Simulation summary

ordered LiI0.4Br0.6 [I4/mmm] by r²SCAN+D4, harmonic => ratio of the frequencies just above and just below the lowest phonon gap in r2SCAN (1 for a gapless spectrum) 1, zero-point energy (ZPE) calculated with r2SCAN 25.5 meV per atom, phonon entropy at 298 K calculated with r2SCAN 81.4 J/(mol K)
TiYB4 [P6/mmm] by r²SCAN, harmonic => ratio of the frequencies just above and just below the lowest phonon gap in r2SCAN (1 for a gapless spectrum) 1.19, zero-point energy (ZPE) calculated with r2SCAN 89.5 meV per atom, phonon entropy at 298 K calculated with r2SCAN 72.0 J/(mol K)
TiO3H2 [Cm] by r²SCAN+rVV10, harmonic => ratio of the frequencies just above and just below the lowest phonon gap in r2SCAN (1 for a gapless spectrum) 1.07, zero-point energy (ZPE) calculated with r2SCAN 149.1 meV per atom, phonon entropy at 298 K calculated with r2SCAN 77.4 J/(mol K)
TlCrF3 [I4/mcm] by harmonic phonons (r²SCAN, with PBE+U+D3's Born charges) => ratio of the frequencies just above and just below the lowest phonon gap in r2SCAN (1 for a gapless spectrum) 1.09, zero-point energy (ZPE) calculated with r2SCAN 35.5 meV per atom, phonon entropy at 298 K calculated with r2SCAN 181.0 J/(mol K), C_V(298 K) from r2SCAN harmonic phonons 113.0 J/(mol K)